Calculated properties

Calculations on yttrium magnesium nickel oxide (YMg₇Ni₁₆O₃₂) (I-42m) with r²SCAN+U (remark: the magnetic order is undecided) yield a net magnetic moment of 17.00 μB per formula unit.

Calculations on LaY₃Pt₃Ag intermetallic (Pmm2) with DFT-r2SCAN yield a net magnetic moment of 0.00 μB per formula unit.